Simulation summary

PBE gives BaRhBi (P63/mmc) a unit cell volume (Z = 2) of 187.9 Å³ and a volume per atom of 31.32 Å³.

MACE-MPA-0+D3(BJ) (machine-learned potential) predicts that Sr2LaNbO6 (C2/m) has a cell volume of 306.0 Å³ and a number of atoms in the cell of 20.

PBEsol predicts that AuAg (Pmma) has a unit cell volume (4 atoms) of 67.27 Å³ and a volume per atom of 16.82 Å³.

HSE06 predicts that Ca2MnWO6 (R3) has a cell volume V (hexagonal axes) of 371.1 Å³ and a number of atoms in the cell of 30.

PBEsol predicts that Zr2WTiO8 (Pm) has a unit cell volume (Z = 1) of 142.0 Å³ and a volume per atom of 11.83 Å³.

PET-OMAD-S (machine-learned potential) gives Nb4Se3S (P-6m2) a cell volume V of 133.8 Å³ and a number of formula units Z of 1.

r2SCAN gives delta-titanium(III) nitride a conventional cell volume (Z = 4) of 76.24 Å³.

r2SCAN gives Th2Ni3S2 (P21/m) a volume of the conventional unit cell of 256.2 Å³ and a number of atoms in the cell of 14.